When rhombohedral Ag2 Sr1 Zn1 (space group R3̄m) is calculated with N12, the volume of the conventional unit cell (hexagonal axes, Z = 3) is 285.9 Å³.
We ran r2SCAN on tetragonal B1 N3 Sr3 (space group P4/mmm) and found that its volume of the conventional unit cell is 122.9 Å³ and its number of formula units Z is 1.
When cubic C31 Hf32 (space group Pm3̄m) is calculated with r2SCAN, the unit-cell volume (63 atoms) is 800.1 Å³.
We ran r2SCAN+rVV10 on orthorhombic Cs2 Na1 Sb2 Sn1 (space group Ibam) and found that its unit cell volume is 947.3 Å³ and its number of formula units Z is 4.
We ran PBEsol on tetragonal Mg5 Rh1 Zn1 (space group P4/mmm) and found that its unit cell volume is 135.8 Å³ and its number of atoms in the cell is 7.
We ran PET-MAD-S 1.6 (machine-learned potential) on orthorhombic ordered HgS₀.₅Te₀.₅ (space group Pmmn) and found that its conventional cell volume (8 atoms) is 199.4 Å³.
We ran r2SCAN on tetragonal Ba1 O6 Pb1 Zr2 (space group I4̄2m) and found that its unit-cell volume (20 atoms) is 289.9 Å³.
We ran r2SCAN+U on α-Sr₂VO₄ (space group I4/mmm) and found that its unit cell volume (Z = 2) is 186.9 Å³.
We ran r2SCAN+rVV10 on LuInS2 (space group R-3m) and found that its unit-cell volume (hexagonal axes, 12 atoms) is 289.3 Å³.
When triclinic Ir1 Se4 Sn1 (space group P1̄) is calculated with rVV10, the unit cell volume (Z = 1) is 146.1 Å³.
We ran SevenNet-l3i5 (machine-learned potential) on orthorhombic Nb1 W1 (space group Cmmm) and found that its cell volume V (Z = 2) is 68.27 Å³.
When cubic Ca1 Hg2 Sc1 (space group Fm3̄m) is calculated with r2SCAN, the conventional cell volume is 377.6 Å³, the number of atoms in the cell is 16 and the volume per atom is 23.60 Å³.
When NaOsO3 (space group Pnma) is calculated with AM05, the cell volume V is 216.4 Å³ and the number of atoms in the cell is 20.
When Cr3Ru3P2 (space group Pm) is calculated with LDA, the unit-cell volume is 97.74 Å³ and the number of atoms in the cell is 8.
When WC-type tantalum(IV) carbide is calculated with PBE, the conventional cell volume (Z = 1) is 23.27 Å³.
When monoclinic Al1 Ga2 In3 N6 (space group Cm) is calculated with PET-OMat-S (machine-learned potential), the cell volume V is 325.6 Å³ and the number of formula units Z is 2.
We ran PET-OMat-S (machine-learned potential) on orthorhombic Ag1 Co3 (space group Pmmm) and found that its cell volume is 50.94 Å³ and its number of atoms in the cell is 4.
We ran MACE-MPA-0 (machine-learned potential) on hexagonal Ag3 Sr1 Zn2 (space group P6/mmm) and found that its unit cell volume (6 atoms) is 127.7 Å³ and its volume per atom is 21.29 Å³.
When Ti2WC2Si (space group P-6m2) is calculated with MS-B86bl, the unit cell volume is 143.3 Å³ and the number of formula units Z is 2.
We ran vdW-DF3-opt2 on trigonal Hf1 S2 Se4 Sn2 (space group P3m1) and found that its conventional cell volume is 223.3 Å³ and its number of atoms in the cell is 9.
When tetragonal Al1 Fe1 Ge1 (space group P4₂/mmc) is calculated with PBEsol, the unit-cell volume is 86.06 Å³, the number of atoms in the cell is 6 and the volume per atom is 14.34 Å³.
We ran HSE06 on monoclinic Ca3 Cd1 O4 (space group C2/m) and found that its volume of the conventional unit cell is 217.0 Å³, its number of formula units Z is 2 and its volume per atom is 13.56 Å³.
We ran SevenNet-0 (machine-learned potential) on tetragonal La2 O5 Pd2 (space group P4₂/m) and found that its conventional cell volume is 257.6 Å³, its number of formula units Z is 2 and its volume per atom is 14.31 Å³.
We ran PBE on orthorhombic Co3 Fe2 Ni3 (space group Pmmm) and found that its unit cell volume (Z = 1) is 88.75 Å³ and its volume per atom is 11.09 Å³.